Simulation summary

When Na₃MoN₃ [Cc] is calculated with r²SCAN, the hydrostatic pressure coefficient of the energy gap is 30.9 meV/GPa, the calculated band gap volume deformation potential is -1.78 eV, the calculated change in the smallest direct energy gap per unit volumetric strain is -1.78 eV and the B is 57.7 GPa. When Cu₇P₁₂S₉Br₇ [P6₃mc] is calculated with r²SCAN, the hydrostatic pressure coefficient of the energy gap is 5.4 meV/GPa, the calculated band gap volume deformation potential is -0.13 eV and the B is 23.8 GPa. When BiTiNbO6 [P1] is calculated with r²SCAN, the hydrostatic pressure coefficient of the energy gap is -19.2 meV/GPa, the calculated band gap volume deformation potential is 2.21 eV and the B is 115 GPa. When AlCrIrO₆ [P4₂nm] is calculated with r²SCAN+U, the hydrostatic pressure coefficient of the energy gap is -3.3 meV/GPa, the calculated band gap volume deformation potential is 0.79 eV, the calculated change in the smallest direct energy gap per unit volumetric strain is 0.76 eV, the logarithmic volume derivative of the magnetic moment is 1.14 and the B is 241 GPa. We ran r²SCAN+rVV10 on CsSbS₆ [P2₁/c] and found that its hydrostatic pressure coefficient of the energy gap is -186 meV/GPa, its calculated band gap volume deformation potential is 2.73 eV and its B is 14.7 GPa. When FeGe2O4 [Imma] is calculated with r²SCAN+U, the hydrostatic pressure coefficient of the energy gap is 0.1 meV/GPa, the calculated band gap volume deformation potential is -0.02 eV, the calculated change in the smallest direct energy gap per unit volumetric strain is 1.53 eV, the logarithmic volume derivative of the magnetic moment is 0.03 and the B is 133 GPa. When RaSnO₃ [Pm3̄m] is calculated with r²SCAN, the hydrostatic pressure coefficient of the energy gap is 81.6 meV/GPa, the calculated band gap volume deformation potential is -12.4 eV, the calculated change in the smallest direct energy gap per unit volumetric strain is -11.4 eV and the B is 152 GPa. When Na2Ni(SO4)2·4H2O [P21/c] is calculated with r²SCAN+U, the hydrostatic pressure coefficient of the energy gap is 54.6 meV/GPa, the calculated band gap volume deformation potential is -2.17 eV, the calculated change in the smallest direct energy gap per unit volumetric strain is -2.72 eV, the logarithmic volume derivative of the magnetic moment is -0.01 and the B is 39.8 GPa. We ran r²SCAN+rVV10 on SnN₂S₂ [C2/m] and found that its hydrostatic pressure coefficient of the energy gap is 19.5 meV/GPa, its calculated band gap volume deformation potential is -0.23 eV, its calculated change in the smallest direct energy gap per unit volumetric strain is -0.46 eV and its B is 11.8 GPa. When V₄O₅(PO₄)₂ [P1] is calculated with r²SCAN+U, the hydrostatic pressure coefficient of the energy gap is -1.6 meV/GPa, the calculated band gap volume deformation potential is 0.17 eV, the calculated change in the smallest direct energy gap per unit volumetric strain is 0.30 eV, the logarithmic volume derivative of the magnetic moment is 0.21 and the B is 111 GPa. When CaSc₂O₄ [Cmcm] is calculated with r²SCAN, the hydrostatic pressure coefficient of the energy gap is -6.4 meV/GPa, the calculated band gap volume deformation potential is 1.04 eV, the calculated change in the smallest direct energy gap per unit volumetric strain is 0.91 eV and the B is 161 GPa. When CaBi₂O₄ [R3̄m] is calculated with r²SCAN+rVV10, the hydrostatic pressure coefficient of the energy gap is -83.2 meV/GPa, the calculated band gap volume deformation potential is 3.40 eV, the calculated change in the smallest direct energy gap per unit volumetric strain is 4.14 eV and the B is 40.9 GPa. When Hg₁₁Ga₄As₄Br₁₆ [C2/m] is calculated with r²SCAN+rVV10, the hydrostatic pressure coefficient of the energy gap is 139 meV/GPa, the calculated band gap volume deformation potential is -2.54 eV, the calculated change in the smallest direct energy gap per unit volumetric strain is -2.55 eV and the B is 18.3 GPa. We ran r²SCAN on SrCaCoN₂ [C2/m] and found that its hydrostatic pressure coefficient of the energy gap is -26.9 meV/GPa, its calculated band gap volume deformation potential is 0.97 eV, its logarithmic volume derivative of the magnetic moment is -0.06 and its B is 35.9 GPa. When Sr₂BN₂Cl [Pnma] is calculated with r²SCAN, the hydrostatic pressure coefficient of the energy gap is 67.7 meV/GPa, the calculated band gap volume deformation potential is -3.85 eV, the calculated change in the smallest direct energy gap per unit volumetric strain is -3.94 eV and the B is 56.9 GPa. When MgCoP₂O₇ [P1̄] is calculated with r²SCAN+U, the hydrostatic pressure coefficient of the energy gap is 7.3 meV/GPa, the calculated band gap volume deformation potential is -0.82 eV, the calculated change in the smallest direct energy gap per unit volumetric strain is -0.78 eV, the logarithmic volume derivative of the magnetic moment is 0.01 and the B is 112 GPa. When BaSO₄ [I4₁/amd] is calculated with r²SCAN, the hydrostatic pressure coefficient of the energy gap is 45.7 meV/GPa, the calculated band gap volume deformation potential is -3.23 eV and the B is 70.5 GPa. Experiment gives BaSO4 (Pnma) a bulk modulus of 58 GPa. We ran r²SCAN on La₂CuTiS₅ [Cmc2₁] and found that its hydrostatic pressure coefficient of the energy gap is -5.2 meV/GPa, its calculated band gap volume deformation potential is 0.41 eV, its calculated change in the smallest direct energy gap per unit volumetric strain is 0.43 eV, its logarithmic volume derivative of the magnetic moment is 0.68 and its B is 79.0 GPa. When Mg₈V₅O₁₆ [P1] is calculated with r²SCAN+U, the hydrostatic pressure coefficient of the energy gap is -2.9 meV/GPa, the calculated band gap volume deformation potential is 0.49 eV, the calculated change in the smallest direct energy gap per unit volumetric strain is 0.43 eV, the logarithmic volume derivative of the magnetic moment is 0.22 and the B is 166 GPa. We ran r²SCAN on La2CrO6 [C2/c] and found that its hydrostatic pressure coefficient of the energy gap is -24.3 meV/GPa, its calculated band gap volume deformation potential is 2.64 eV, its calculated change in the smallest direct energy gap per unit volumetric strain is 3.07 eV and its B is 109 GPa. We ran r²SCAN+rVV10 on K₂NaBP₂ [C2/m] and found that its hydrostatic pressure coefficient of the energy gap is 18.5 meV/GPa, its calculated band gap volume deformation potential is -0.42 eV, its calculated change in the smallest direct energy gap per unit volumetric strain is -0.88 eV and its B is 22.9 GPa.